Compound & Method & Remark & Result \\
\hline
P63/mmc ZrNi3(10-10) on P21/c HfO2(10-1) & r²SCAN+rVV10 & this method failed a lab check: work of separation & work of separation 2.36 J/m² \\
cubic Ag$_2$O(100)/rhombohedral KLaTe$_2$(10$\bar{1}$4) & r²SCAN+rVV10 & - & work of separation 1.64 J/m²; shortest distance across 2.20 Å; interface dipole -0.16 eV \\
tetragonal AgInS$_2$(110)/tetragonal AlInP$_2$(100) [zincblende (110)], lattice match 3 & r²SCAN+rVV10 & - & work of separation 0.87 J/m²; shortest distance across 2.15 Å; interface dipole 0.15 eV \\
tetragonal Ba$_2$ZnN$_2$(001)/cubic NaBr(100) & r²SCAN+rVV10 & - & work of separation 0.623 J/m²; shortest distance across 2.66 Å; interface dipole -2.51 eV \\
cubic Li(100)/tetragonal HfH$_2$(112), lattice match 4 & r²SCAN+rVV10 & - & work of separation 1.62 J/m²; shortest distance across 1.82 Å; contact potential -0.330 eV \\
cubic NdSe(100)/rhombohedral PtCoO$_2$(01$\bar{1}$2) & r²SCAN+rVV10 & - & work of separation 2.20 J/m²; shortest distance across 2.25 Å; contact potential -2.37 eV \\
monoclinic PbTi$_3$O$_7$(100)/cubic PrN(100) & r²SCAN+rVV10 & - & work of separation 0.966 J/m²; shortest distance across 2.30 Å; interface dipole 0.142 eV \\
cubic PbS(100)/tetragonal Ba$_2$SnO$_4$(001) & r²SCAN+rVV10 & - & work of separation 0.871 J/m²; shortest distance across 2.72 Å; interface dipole 2.03 eV \\
hexagonal ZnS(10$\bar{1}$0) [4H polytype]/orthorhombic SrV$_2$O$_6$(100) & r²SCAN+rVV10 & - & work of separation 0.49 J/m²; shortest distance across 1.98 Å; interface dipole -0.11 eV \\
P42/mnm ZnF2(100) on Pnma CaSnO3(100), fit 2 & r²SCAN+rVV10 & - & work of separation 1.93 J/m²; shortest distance across 1.86 Å; interface dipole 0.359 eV \\
cubic SrS(100)/cubic SiGe(110) & r²SCAN+rVV10 & - & work of separation 0.512 J/m²; shortest distance across 2.29 Å; interface dipole -2.43 eV \\
hexagonal V$_2$AlC(10$\bar{1}$0)/cubic MgAg(110) & r²SCAN+rVV10 & - & work of separation 1.70 J/m²; shortest distance across 2.31 Å; contact potential 0.21 eV \\
cubic KCl(110)/tetragonal CdAs$_2$(110) & r²SCAN+rVV10 & - & work of separation 0.464 J/m²; shortest distance across 2.48 Å; interface dipole -0.999 eV \\
interface between Sn(100) and Nb-ended Nb$_2$AlC(0001) & r²SCAN+rVV10 & - & work of separation 3.38 J/m²; contact angle 0 degrees; spacing 2.33 Å \\
cubic RbF(100)/cubic RbBr(100) & r²SCAN+rVV10 & - & work of separation 0.215 J/m²; shortest distance across 2.99 Å; interface dipole -0.383 eV \\
cubic BAs(111)B/hexagonal ZnO(0001)A & r²SCAN+rVV10 & - & work of separation 3.64 J/m²; shortest distance across 1.41 Å \\